Computed values

* Cs2RbCd2Cl7 in I4/mmm: r2SCAN+rVV10 ⟨V_Bader⟩(Cs) 38.2 Å³, ⟨V_Bader⟩(Rb) 28.8 Å³, ⟨V_Bader⟩(Cd) 15.3 Å³, ⟨V_Bader⟩(Cl) 31.8 Å³
* FeCo2ZnC in C2/m: DFT (r2SCAN) ⟨V_Bader⟩(Fe) 10.8 Å³, ⟨V_Bader⟩(Co) 11.0 Å³, ⟨V_Bader⟩(Zn) 12.8 Å³, ⟨V_Bader⟩(C) 8.6 Å³
* Ni2PtZn4 in I4/mmm: DFT (r2SCAN) ⟨V_Bader⟩(Ni) 13.5 Å³, ⟨V_Bader⟩(Pt) 19.0 Å³, ⟨V_Bader⟩(Zn) 12.9 Å³
* SnGe2Se3 in P2_1/m: r2SCAN+rVV10 ⟨V_Bader⟩(Sn) 22.9 Å³, ⟨V_Bader⟩(Ge) 19.6 Å³, ⟨V_Bader⟩(Se) 29.9 Å³
* La2Ga2Al in C2/m: DFT (r2SCAN) ⟨V_Bader⟩(La) 25.9 Å³, ⟨V_Bader⟩(Ga) 28.5 Å³, ⟨V_Bader⟩(Al) 17.1 Å³
* Pt2NiAl in Cmmm: DFT (r2SCAN) ⟨V_Bader⟩(Pt) 19.6 Å³, ⟨V_Bader⟩(Ni) 10.3 Å³, ⟨V_Bader⟩(Al) 4.8 Å³
* LaRh2IrB in P4/mmm: DFT (r2SCAN) ⟨V_Bader⟩(La) 17.8 Å³, ⟨V_Bader⟩(Rh) 16.9 Å³, ⟨V_Bader⟩(Ir) 19.4 Å³, ⟨V_Bader⟩(B) 6.8 Å³
* Sr2EuAmO6 in P2_1/c: DFT (r2SCAN) ⟨V_Bader⟩(Sr) 17.1 Å³, ⟨V_Bader⟩(Eu) 15.0 Å³, ⟨V_Bader⟩(Am) 14.4 Å³, ⟨V_Bader⟩(O) 15.1 Å³
* Sc2NiSi2 in P4/mbm: DFT (r2SCAN) ⟨V_Bader⟩(Sc) 11.2 Å³, ⟨V_Bader⟩(Ni) 17.9 Å³, ⟨V_Bader⟩(Si) 19.5 Å³
* K3SrPu2O9 in Cm: r2SCAN+U ⟨V_Bader⟩(K) 19.2 Å³, ⟨V_Bader⟩(Sr) 16.4 Å³, ⟨V_Bader⟩(Pu) 13.6 Å³, ⟨V_Bader⟩(O) 15.9 Å³
* Sc6Fe2Rh in Immm: DFT (r2SCAN) ⟨V_Bader⟩(Sc) 14.6 Å³, ⟨V_Bader⟩(Fe) 25.6 Å³, ⟨V_Bader⟩(Rh) 36.5 Å³
* Remeika phase Y3Co4Ge13: DFT (r2SCAN) ⟨V_Bader⟩(Y) 14.4 Å³, ⟨V_Bader⟩(Co) 13.0 Å³, ⟨V_Bader⟩(Ge) 18.3 Å³
* CsGe in I41/acd: DFT (r2SCAN) ⟨V_Bader⟩(Cs) 40.7 Å³, ⟨V_Bader⟩(Ge) 37.4 Å³
* KTlSiS3 in C2/m: r2SCAN+rVV10 ⟨V_Bader⟩(K) 22.0 Å³, ⟨V_Bader⟩(Tl) 30.6 Å³, ⟨V_Bader⟩(Si) 5.8 Å³, ⟨V_Bader⟩(S) 33.4 Å³
* NiIrPt in P4mm: DFT (r2SCAN) ⟨V_Bader⟩(Ni) 9.8 Å³, ⟨V_Bader⟩(Ir) 14.5 Å³, ⟨V_Bader⟩(Pt) 16.1 Å³
* Ag2Au8Zn3 in Cmmm: DFT (r2SCAN) ⟨V_Bader⟩(Ag) 17.5 Å³, ⟨V_Bader⟩(Au) 20.8 Å³, ⟨V_Bader⟩(Zn) 11.2 Å³
* CuAu3Ga in P-1: DFT (r2SCAN) ⟨V_Bader⟩(Cu) 11.3 Å³, ⟨V_Bader⟩(Au) 18.7 Å³, ⟨V_Bader⟩(Ga) 11.9 Å³
* LaMo2O6 in P2_1: r2SCAN+U ⟨V_Bader⟩(La) 19.4 Å³, ⟨V_Bader⟩(Mo) 10.2 Å³, ⟨V_Bader⟩(O) 14.3 Å³
* CaBi2O5 in C2/c: DFT (r2SCAN) ⟨V_Bader⟩(Ca) 12.4 Å³, ⟨V_Bader⟩(Bi) 17.2 Å³, ⟨V_Bader⟩(O) 17.6 Å³
* Mg8IrIn2 in Immm: DFT (r2SCAN) ⟨V_Bader⟩(Mg) 7.9 Å³, ⟨V_Bader⟩(Ir) 62.5 Å³, ⟨V_Bader⟩(In) 52.8 Å³
* TlCuMnTe2 in I-4m2: r2SCAN+rVV10 ⟨V_Bader⟩(Tl) 30.7 Å³, ⟨V_Bader⟩(Cu) 15.8 Å³, ⟨V_Bader⟩(Mn) 14.1 Å³, ⟨V_Bader⟩(Te) 35.2 Å³
* Cu10Mn2Fe3Sn5S20 in I222: DFT (r2SCAN) ⟨V_Bader⟩(Cu) 13.8 Å³, ⟨V_Bader⟩(Mn) 13.8 Å³, ⟨V_Bader⟩(Fe) 13.1 Å³, ⟨V_Bader⟩(Sn) 18.8 Å³, ⟨V_Bader⟩(S) 24.9 Å³
* Ba3WN4 in Pnma: DFT (r2SCAN) ⟨V_Bader⟩(Ba) 24.9 Å³, ⟨V_Bader⟩(W) 12.4 Å³, ⟨V_Bader⟩(N) 18.0 Å³
* Ca3Y3MgS8 in R-3m: DFT (r2SCAN) ⟨V_Bader⟩(Ca) 13.2 Å³, ⟨V_Bader⟩(Y) 14.7 Å³, ⟨V_Bader⟩(Mg) 5.8 Å³, ⟨V_Bader⟩(S) 31.8 Å³